DFT-HSE06 predicts that CdOH (C2/m, monoclinic) has a computed band gap of 0.99 eV.